Simulation summary

r²SCAN+rVV10 run on O3-NaRuO2 finished: conventional cell volume (hexagonal axes, Z = 3) = 127.3 Å³, volume per atom = 10.61 Å³
r²SCAN+U run on CuPtWO6 (Pc) finished: volume of the conventional unit cell = 196.7 Å³, number of atoms in the cell = 18, volume per atom = 10.93 Å³
WC run on vacancy-ordered double perovskite Cs2PtBr6 (Fm-3m) finished: unit-cell volume = 1127 Å³, number of atoms in the cell = 36
r2SCAN run on rhombohedral RbYTeSe (No. 160) finished: volume of the conventional unit cell (hexagonal axes) = 408.0 Å³, number of formula units Z = 3
LDA run on tetragonal VMnGa (No. 107) finished: unit cell volume = 71.73 Å³, number of atoms in the cell = 6
rev-vdW-DF2 run on monoclinic TaSnPt2Se8 (No. 10) finished: volume of the conventional unit cell = 275.3 Å³, number of formula units Z = 1, volume per atom = 22.94 Å³
PBE run on hexagonal TaVN2 (No. 187) finished: cell volume V = 39.66 Å³, number of formula units Z = 1
HSE06 run on orthorhombic MgCd3Te4 (No. 25) finished: volume of the conventional unit cell = 279.5 Å³, number of formula units Z = 1, volume per atom = 34.93 Å³
vdW-DF3-opt1 run on orthorhombic Pd5Bi (No. 67) finished: volume of the conventional unit cell = 389.6 Å³, number of atoms in the cell = 24, volume per atom = 16.23 Å³
AM05 run on TiTaMnNi (F-43m) finished: unit cell volume (Z = 4) = 214.4 Å³
MACE-MPA-0 (machine-learned potential) run on Hf5Au (P4/mmm) finished: unit cell volume (Z = 1) = 128.0 Å³, volume per atom = 21.34 Å³
r2SCAN run on orthorhombic MgCdSeS (No. 33) finished: unit-cell volume = 411.2 Å³, number of formula units Z = 4
LDA run on Sn2Ge2STe3 (Pm) finished: unit-cell volume = 215.1 Å³, number of formula units Z = 1, volume per atom = 26.89 Å³
r2SCAN run on Sc3TeSe3 (I4132) finished: cell volume V = 1397 Å³, number of atoms in the cell = 56
r2SCAN run on In4N3Sb (Pmm2) finished: unit cell volume = 152.8 Å³, number of atoms in the cell = 8, volume per atom = 19.10 Å³
revPBE+U run on MgCd2ZnO4 (P3m1) finished: volume of the unit cell = 117.5 Å³, number of formula units Z = 1, volume per atom = 14.69 Å³